Within r2SCAN+rVV10, C15H17NO2S (P-1, no. 2) is found to have an energy offset between the first and second valence bands of 0.01 eV.
Within DFT-PBEsol, ordered CdSe0.75Te0.25 (Cm, no. 8) ((100) plane strained biaxially by +1.2%) is found to have a volume per atom of 30 Å³ per atom.
rhombohedral lanthanum aluminium oxide (R-3c, no. 167) was studied in BEEF-vdW, where its formation enthalpy equals -3.3 eV/atom. Experiment gives it a formation enthalpy of -1801.6 kJ/mol (perovskite, 298 K).
Within r2SCAN with spin–orbit coupling, KPb2P5O15 (Pc, no. 7) is found to have a spin splitting ΔEVB of 0.00 meV, a spin-orbit-induced spin splitting in the conduction band of 13 meV and a SOC-induced spin-splitting parameter α (conduction band) of 0.14 eV Å.
Within DFT-r2SCAN, La2Au2Al (C2/m) is found to have a stiffness coefficient c11 of 92.1 GPa, a stiffness coefficient c12 of 64.6 GPa, a stiffness coefficient c13 of 54.2 GPa, a stiffness coefficient c22 of 115 GPa, a stiffness coefficient c23 of 55.0 GPa and a stiffness coefficient c33 of 94.6 GPa.
Within Boltzmann equation in r2SCAN, with Pt's mass set to 75, post-perovskite CaPtO3 (temperature: 300, mass of: Pt, mass: 75.0) is found to have a share of κ_lat due to interband phonon tunnelling at room temperature (r2SCAN, Boltzmann equation, mass substitution on one element) of 1.01 %, a four-phonon contribution to the total scattering rate of heat-carrying phonons at room temperature with one element's mass modified (BTE, r2SCAN) of 5.8 %, a κ-weighted median phonon MFP at room temperature with mass substitution on one element (Boltzmann transport, r2SCAN meta-GGA) of 30.7 nm, a lattice thermal conductivity along the a axis at room temperature from the Boltzmann transport equation in r2SCAN with the atomic mass of one element changed of 44.70 W/mK, a b-direction κph at room temperature from the Peierls–Boltzmann equation at the r²SCAN level, with one element assigned a different atomic mass of 13.62 W/mK and a c-axis lattice thermal conductivity at room temperature from the Boltzmann transport equation in r2SCAN with the atomic mass of one element altered of 20.93 W/mK.
NdMgPt (P-62m, no. 189) was studied in DFT-r2SCAN, where its TCR at room temperature equals 0.35 % per K, its specific electrical resistance at 77 K equals 13 μΩ-cm, its 8 nm wire resistivity at room temperature along the best of three axes equals 46 μΩ-cm, its current-weighted carrier mean free path ℓ (300 K) equals 3.1 nm, its Drude lifetime τD at room temperature equals 6.5 fs and its κe (Wiedemann–Franz, 300 K) equals 12 W/mK.
Within DFT-r2SCAN, Sc5Ni4Pd (P4/mmm, no. 123) is found to have a worst-axis ρ0λ of 9.58 ×10⁻¹⁶ Ω m².
Ag2Zn5Ga5 (C2/m, no. 12) was studied in DFT-r2SCAN, where its bare Drude plasma energy equals 6.65 eV, its minimum unscreened plasma energy over polarizations equals 5.29 eV, its lowest plasmon energy equals 12.68 eV, its −Re(ε)/Im(ε) at a wavelength of 633 nm equals 1.2, its opaque-surface solar absorptance α_sol equals 18 % and its visible transmittance T_vis at a film thickness of 10 nm equals 12 %.
A neutral Ru vacancy in LaYRu4 (F-43m) (24-atom cell) was studied in DFT-HSE06, where its mean density of states in a window of roughly ±0.4 eV centred on EF equals 0.719 states/eV per atom.
Within DFT-HSE06, SrMnSn2Br8 (P2/m) is found to have a calculated smallest direct gap of 3.21 eV and a calculated Eg^SOC of 3.11 eV.
Within DFT-r2SCAN, AmSb5O12 (R-3m, no. 166) is found to have an electron density-of-states effective mass of 11 m₀, an effective conduction band density of states (300 K) of 8.9e+20 cm^-3, a separation between the lowest conduction band and the next one of the same spin of 1.76 eV, an energy separation to the opposite-spin conduction band minimum of 1.85 eV, an effective mass of holes of 29 m₀ and a density-of-states mass md* for holes of 13 m₀.
Within DFT-r2SCAN, La2ScAl (P4mm, no. 99) is found to have an unscreened plasma frequency of 3.02 eV, a r.m.s. Fermi speed of 3.46 ×10⁵ m/s, a ρλ of 21.8 ×10⁻¹⁶ Ω m², a lowest free-carrier plasma energy of 1.28 eV, a largest intraband plasma frequency of 3.59 eV and an electrical resistivity times electron mean free path (ρ·λ) for transport along the best axis of 15.9 ×10⁻¹⁶ Ω m².
Within DFT-r2SCAN, Y2Mn3Ge5 (Ibam) is found to have an Y 4d electron count per atom (filled states) of 2.2, an EF-referenced center of mass of the occupied Y 4d partial DOS of -2.90 eV, a Mn 3d electron count per atom (filled states) of 5.8, an EF-referenced center of mass of the occupied Mn 3d partial DOS of -2.72 eV, a Ge 4s electron count per atom (filled states) of 1.4 and an EF-referenced center of mass of the occupied Ge 4s partial DOS of -9.09 eV.
Within DFT-r2SCAN, a (11-20)-oriented surface of LaHfAu2Ga2 (P-6m2, no. 187) (4.4 Å thick film) is found to have an E_surf of 1.4 J m⁻².
Within DFT-HSE06, Ti2ZrMoS8 (P2/m, no. 10) (ε_[100] = -1.5%, uniaxial) is found to have a calculated band gap of 0.0 eV.
Li2Tl3NpS6 (C2/m, no. 12) was studied in DFT-r2SCAN, where its calculated smallest direct gap equals 0.55 eV.
Mg6Ni16As7 (Fm-3m) was studied in DFT-r2SCAN, where its bare Drude plasma energy equals 3.43 eV, its opaque-surface solar absorptance α_sol equals 41 %, its visible transmittance T_vis at a film thickness of 10 nm equals 28 % and its average interband ε₂ between 800 and 2500 nm equals 39.
Within DFT-r2SCAN, Cs2TlSc3F12 (R-3m, no. 166) is found to have a basal-plane hole effective mass of 13 m₀ and a hole mass parallel to the c-axis of 5.2 m₀.
HgF (dimercury difluoride) (I4/mmm, no. 139) was studied in r2SCAN+rVV10, where its nearest-neighbour bond length d(Hg–F) equals 2.16 Å.
Within r2SCAN+rVV10, BaRh2Sn2 (I4/mmm, no. 139) is found to have a volume per atom of 24 Å³ per atom.
Within DFT-HSE06, ordered In2As0.5P0.5Bi (I-4, no. 82) is found to have a formation enthalpy of -0.2 eV/atom.
TiNb2Mo3 (Cmm2, no. 35) ((100) plane strained biaxially by +2.4%) was studied in MACE-MPA-0 (machine-learned potential), where its lowest zone-center optical phonon frequency (negative if imaginary) equals 53.39 cm^-1.
Within DFT-r2SCAN, CaY2Ag6 (P6/mmm, no. 191) is found to have a lattice parameter a of 8.197 Å, a lattice constant c of 3.440 Å, a density of 7.176 g/cm³, an avg. NN distance rNN of 2.888 Å and a smallest interatomic separation of 2.718 Å.
Within r2SCAN+rVV10 with HSE06 band edges, a substitutional fluorine impurity at the selenium site (F_Se) in Zr3Sn2Se8 (C2/m, no. 12) (4i, frac. coords. 0.38 0 0.56, growth conditions minimizing the defect's E_form) is found to have a formation energy E_f of the defect with charge +1 for a Fermi level at the top of the valence band of -0.11 eV and a formation energy E_f of the defect with charge 0 for a Fermi level at the top of the valence band of 0.78 eV.
Bi on Ag's site in AgBiCr2O8 (I-4) was studied in r2SCAN with HSE06 band edges (remark: further charges may be stable; By its imaginary polar vibration the perfect crystal would distort at 0 K, and these numbers are for the undistorted form), where its unpaired electron count at charge +2 equals 0.00 and its unpaired electron count at charge +1 equals 1.
BaLaMnN4 (P21/m) was studied in DFT-r2SCAN, where its shear modulus G equals 27.3 GPa, its modulus of elasticity in tension equals 72.3 GPa, its Poisson's coefficient ν equals 0.33, its density equals 5.44 g/cm³, its hydrostatic bulk modulus equals 67.5 GPa and its universal anisotropy factor AU equals 0.64.
Ti2Fe3Sn2 (R3m, no. 160) was studied in DFT-r2SCAN, where its unscreened plasma frequency equals 2.08 eV, its r.m.s. Fermi speed equals 1.92 ×10⁵ m/s, its ρλ equals 23.4 ×10⁻¹⁶ Ω m², its lowest free-carrier plasma energy equals 1.18 eV, its largest intraband plasma frequency equals 2.41 eV and its electrical resistivity times electron mean free path (ρ·λ) for transport along the best axis equals 17.4 ×10⁻¹⁶ Ω m².
Sc4Pd2In5 (P2/m, no. 10) was studied in DFT-r2SCAN, where its spectral position of the reflectivity minimum equals 410 nm and its reflectivity at the dip wavelength equals 46 %.
Within DFT-r2SCAN, Ag2InGa2 (C2/m, no. 12) is found to have a volume per atom of 20 Å³ per atom.
Within DFT-PBEsol, the (110) surface of Ti5Mn4Co (P4/mmm) (6.2 Å film) (remark: doubtful) is found to have an E_vac − EF of 4.6 eV.
A substitutional fluorine impurity at the sulfur site (F_S) in K2Au2SnS4 (P-1, no. 2) (crystallographic site 2i, (x, y, z) = (0.21, 0.5, 0.26)) was studied in r2SCAN+rVV10 with HSE06 band edges, where its (+/−) defect level above the top of the valence band equals 1.50 eV and its (+/−) defect level below the bottom of the conduction band equals 1.17 eV.